First-principles data

When C26H40O2 in P-1, triclinic is calculated with r2SCAN+rVV10 shifted to the HSE06 gap, the long-wavelength index of refraction is 1.71, the ε∞ is 2.93, the index of refraction n for 589 nm light is 1.76, the long-wavelength refractive-index anisotropy is 0.223, the birefringence (λ = 589 nm) is 0.269 and the Abbe value is 20.

We ran r2SCAN+rVV10 shifted to the HSE06 gap on Cs4TcSiS6 in P1 and found that its long-wavelength index of refraction is 2.06, its ε∞ is 4.24, its index of refraction n for 589 nm light is 2.31, its long-wavelength refractive-index anisotropy is 0.208, its birefringence (λ = 589 nm) is 0.206 and its absorption threshold for vertical transitions at α = 1 μm⁻¹ is 2.09 eV.

We ran r2SCAN shifted to the HSE06 gap + SOC on Ca3Pb(CO3)4 in R32 and found that its long-wavelength index of refraction is 1.71, its ε∞ is 2.93, its index of refraction n for 589 nm light is 1.74, its long-wavelength refractive-index anisotropy is 0.170, its birefringence (λ = 589 nm) is 0.181 and its Abbe value is 39.

When alpha-Na2CuP2O7 is calculated with r2SCAN shifted to the HSE06 gap, the long-wavelength index of refraction is 1.58, the ε∞ is 2.48, the index of refraction n for 589 nm light is 1.59, the long-wavelength refractive-index anisotropy is 0.070, the birefringence (λ = 589 nm) is 0.082 and the Abbe value is 45.

When KPuBr4 in C2/m, monoclinic is calculated with r2SCAN+rVV10 shifted to the HSE06 gap, the long-wavelength index of refraction is 1.73, the ε∞ is 2.99, the index of refraction n for 589 nm light is 1.76, the long-wavelength refractive-index anisotropy is 0.063, the birefringence (λ = 589 nm) is 0.068 and the Abbe value is 36.

When C6H18N8O6S2 in P-1 is calculated with r2SCAN+rVV10 shifted to the HSE06 gap, the long-wavelength index of refraction is 1.74, the ε∞ is 3.02, the index of refraction n for 589 nm light is 1.77, the long-wavelength refractive-index anisotropy is 0.311, the birefringence (λ = 589 nm) is 0.348 and the Abbe value is 28.

When RbYCuBr5 in C2/c, monoclinic is calculated with r2SCAN+rVV10 shifted to the HSE06 gap, the long-wavelength index of refraction is 1.83, the ε∞ is 3.34, the index of refraction n for 589 nm light is 1.88, the long-wavelength refractive-index anisotropy is 0.040, the birefringence (λ = 589 nm) is 0.053 and the Abbe value is 22.

We ran r2SCAN shifted to the HSE06 gap on BaZn2V2O8 in P-3, trigonal and found that its long-wavelength index of refraction is 1.83, its ε∞ is 3.36, its index of refraction n for 589 nm light is 1.88, its long-wavelength refractive-index anisotropy is 0.037, its birefringence (λ = 589 nm) is 0.039 and its Abbe value is 28.